DFT results

HISS run on Tl2VF4 (I4/mmm, tetragonal) (remark: other calculations of this phase find no net moment) finished: magnetic moment per formula unit = 3.00 μB
r2SCAN run on TaMoBC (Cmcm) finished: total magnetic moment = 0.00 μB/formula unit
PBE run on SnRu3YSi (P-6m2, hexagonal) (remark: another spin order may be lower) finished: magnetic moment = 0.57 μB per formula unit
r2SCAN run on MgPH (P4/nmm) finished: net moment m per formula unit = 0.00 μ_B
r2SCAN+rVV10 run on Y4Sb2Te (I-42d, tetragonal) finished: total spin moment = 1.5 μB/formula unit
LDA run on Hf2ZnSbAs2 (P-4m2) finished: net magnetic moment = 0.00 μB per formula unit
r2SCAN run on Ga3Y2 (Cmcm, orthorhombic) (remark: the magnetic order is undecided) finished: magnetic moment = 0.2 μB/formula unit
r2SCAN+U run on TaMnSr4O8 (Cmmm, orthorhombic) finished: total magnetic moment per formula unit = 0.00 μB
HSE06 run on CoFe2 (P-3m1, trigonal) finished: net magnetic moment = 7.41 μB per formula unit
r2SCAN+rVV10 run on BeZn2Se3 (I-4m2, tetragonal) finished: net magnetic moment = 0.00 μB per formula unit
r2SCAN+rVV10 run on Tc2OBr4Cl2 (C2/m, monoclinic) finished: total magnetic moment per formula unit = 0.00 μB
LDA run on Al2Au2VNb (C2/m, monoclinic) (remark: another spin order may be lower) finished: net moment per formula unit = 1.52 μB
r2SCAN run on NbGaSr2O6 (R-3, rhombohedral) finished: magnetic moment = 0.00 μB per formula unit
MS0 run on CoCuO4 (I41md) (remark: doubtful: the run may have ended in a false, metastable or unconverged electronic or spin state; another spin order may be lower) finished: magnetic moment = 2.74 μB per formula unit
r2SCAN run on ZnNd2BaS5 (I4/mcm, tetragonal) (remark: 4f moments left out) finished: net magnetic moment = 0.00 μB per formula unit
r2SCAN run on O'3-NaNiO2 (C2/m) (remark: other calculations of this phase find no net moment) finished: magnetic moment per formula unit = 1.0 μB